rutile SnO2 (space group P42/mnm), In on Sn's site next to Sb on Sn's site | DFT (r2SCAN) | Eb (In_Sn⁻ + Sb_Sn⁺ -> (In_Sn–Sb_Sn)⁰, energy cost of separating the pair): 0.53 eV
wurtzite ZnO (space group P63mc), S on O's site next to a vacancy of Zn | DFT (r2SCAN) (remark: S_O–v_Zn can rearrange into a lower defect) | Eb (S_O⁰ + Vac_Zn⁺ -> (S_O–Vac_Zn)⁺, energy cost of separating the pair): 1.70 eV | Eb (S_O⁰ + Vac_Zn⁰ -> (S_O–Vac_Zn)⁰, energy cost of separating the pair): 1.26 eV | Eb (S_O⁰ + Vac_Zn²⁻ -> (S_O–Vac_Zn)²⁻, energy cost of separating the pair): 0.68 eV
bixbyite In2O3 (space group Ia-3), C incorporated on the O sublattice neighboring Si incorporated on the In sublattice | hybrid DFT (HSE06) (remark: C_O–Si_In(+3) has rearranged away from the named sites) | Eb (C_O²⁺ + Si_In⁺ -> (C_O–Si_In)³⁺, energy cost of separating the pair): 1.29 eV
monoclinic ZrO2 (space group P21/c), Ge on Zr's site next to Ta on Zr's site | DFT (r2SCAN) | Eb (Ge_Zr⁺ + Ta_Zr⁺ -> (Ge_Zr–Ta_Zr)²⁺, energy cost of separating the pair): -0.09 eV | Eb (Ge_Zr⁰ + Ta_Zr⁺ -> (Ge_Zr–Ta_Zr)⁺, energy cost of separating the pair): 0.20 eV | Eb (Ge_Zr²⁻ + Ta_Zr⁺ -> (Ge_Zr–Ta_Zr)⁻, energy cost of separating the pair): 0.45 eV
4H-SiC (space group P63mc), vanadium incorporated on the Si sublattice neighboring a C vacancy defect | hybrid DFT (HSE06) | Eb (EF at the VBM, energy cost of separating the pair): -0.42 eV | Eb (EF at midgap, energy cost of separating the pair): 2.01 eV | Eb (EF at the CBM, energy cost of separating the pair): 2.34 eV | Eb (neutral pair from neutral constituents, energy cost of separating the pair): 2.28 eV
GaP, O incorporated on the P sublattice neighboring S incorporated on the P sublattice | DFT (r2SCAN) (remark: the host may rearrange around O_P–S_P(0)) | Eb (O_P⁻ + S_P⁺ -> (O_P–S_P)⁰, energy cost of separating the pair): 0.96 eV
AlN, Ca incorporated on the Al sublattice neighboring Li incorporated on the Al sublattice | DFT (r2SCAN) (remark: the host may rearrange around Ca_Al–Li_Al(+1)) | Eb (Ca_Al⁰ + Li_Al⁺ -> (Ca_Al–Li_Al)⁺, energy cost of separating the pair): 0.72 eV
diamond-cubic Ge (space group Fd-3m), As on Ge's site next to Sb on Ge's site | hybrid DFT (HSE06) | Eb (As_Ge⁺ + Sb_Ge⁺ -> (As_Ge–Sb_Ge)²⁺, energy cost of separating the pair): -0.42 eV | Eb (As_Ge⁺ + Sb_Ge⁺ + 2 e⁻ -> (As_Ge–Sb_Ge)⁰, energy cost of separating the pair): 0.16 eV